Simulation summary

crystal; symmetry; functional; formation enthalpy [eV/atom]
Sn2In2Rh3; #166; r²SCAN; -0.47
C14H10CuI2O5; #2; r²SCAN+rVV10; -0.27